{"formula": "Ti3Ta2Nb7", "sg": "Immm", "xc": "r²SCAN", "Drude plasma frequency [eV]": 5.66, "r.m.s. Fermi speed [×10⁵ m/s]": 3.87, "bulk resistivity × electron mean free path [×10⁻¹⁶ Ω m²]": 6.41, "plasma frequency along the direction where it is lowest [eV]": 4.64, "maximum plasma energy ħω_p [eV]": 6.96, "resistivity–mean free path product along the best axis [×10⁻¹⁶ Ω m²]": 4.12}
{"formula": "Ga3AlP2Sb2", "sg": "Cmm2", "case": "+3% [001] uniaxial strain", "xc": "r²SCAN", "lowest optical-branch frequency at the BZ center (negative for an imaginary mode) [cm⁻¹]": 72.08}
{"formula": "HgCd2SeS2", "sg": "Cmc21", "xc": "a fit to the RPA's screening (on r2SCAN's bands)", "screening wavenumber [Å⁻¹]": 1.20}
{"formula": "Cu12GeV4S16", "sg": "R3m", "case": "double counting: fixed, bands: r2scan, kelvin: 600", "xc": "r2SCAN+DMFT at 600 K with a fixed double counting, paramagnetic", "gap in the paramagnetic DMFT spectral function [eV]": 0.0, "mass enhancement m*/m from DFT+DMFT": 1.26, "DMFT-calculated electronic heat capacity coefficient per f.u. [mJ/(mol K²)]": 79.1, "largest long-time local moment (z component, paramagnetic DMFT) [μ_B]": 0.64, "largest unscreened (instantaneous) local moment along one axis within DMFT [μ_B]": 1.84}